Calculated properties

1. WTaN₂ [P3̄m1]: PBEsol unit cell volume (Z = 3) 123.4 Å³
2. Sn₁₈RhHf₃₆P₁₇ [P3̄m1]: r²SCAN unit cell volume 1483 Å³, number of atoms in the cell 72
3. BiGaO3 [Pnma]: r2SCAN+D3(BJ) unit cell volume 231.1 Å³, number of atoms in the cell 20
4. ThCuCsSe₃ [Cmcm]: r2SCAN+rVV10 unit cell volume (24 atoms) 723.6 Å³
5. CrWS₂Se₂ [P3m1]: PBE+D3(BJ) unit cell volume 106.4 Å³, number of atoms in the cell 6
6. Mg2GeO2Se2 [Cm]: PBEsol unit cell volume (28 atoms) 559.3 Å³, volume per atom 19.97 Å³
7. SnNi₅Pr [P6₃/mmc]: r²SCAN unit cell volume 409.1 Å³, number of formula units Z 4, volume per atom 14.61 Å³
8. PbGe₂Si₃N₈ [Pm]: r²SCAN unit cell volume 169.6 Å³, number of formula units Z 1
9. TiZr₄WN₆ [P4mm]: r2SCAN+D3(BJ)-ATM unit cell volume 135.3 Å³, number of atoms in the cell 12, volume per atom 11.27 Å³
10. ordered Mg₀.₅Cd₀.₅Co₂O₃ [P3m1]: PBE unit cell volume (12 atoms) 151.8 Å³
11. GaMn₇N₂ [P4/mmm]: r²SCAN unit cell volume (Z = 1) 124.6 Å³
12. SrBaGe₃ [Cmcm]: PBEsol unit cell volume 549.6 Å³, number of atoms in the cell 20
13. CO₂ (carbon dioxide) [P6₂22]: r2SCAN+D3(BJ) unit cell volume 71.93 Å³, number of formula units Z 3
14. C54 TiGe2 [Fddd]: r²SCAN unit cell volume 380.0 Å³, number of atoms in the cell 24
15. BiCu₄Sr₄Sb₃ [Imm2]: r²SCAN unit cell volume 635.8 Å³, number of atoms in the cell 24
16. ScGaN2 [R3m]: PBE unit cell volume (hexagonal axes) 159.1 Å³, number of formula units Z 3